{"compound": "monoclinic Cs1 Ga1 S4 Sn1", "space_group": "#11", "method": "HSE06 hybrid DFT", "computed minimum direct band gap [eV]": 2.92, "computed E_gap with SO coupling [eV]": 2.92, "computed minimum direct band gap with spin-orbit coupling [eV]": 2.92, "experimental value": "Cs1 Ga1 S4 Sn1 (α, orthorhombic): band gap = 3.02 eV; Cs1 Ga1 S4 Sn1 (β, cubic, Pa-3): band gap = 2.75 eV"}